Computed values

[HSEsol] intermetallic Ir2Co2PtAl5 [C2/m], neutral Pt antisite on the Ir site, 30-atom host supercell: density of states within about 0.4 eV of the Fermi level = 0.216 states/eV per atom
[HSE06] AgCu2Al [P4mm], neutral Cu vacancy (8-fold site), 32-atom cell: density of states within about 0.4 eV of the Fermi level = 0.230 states/eV per atom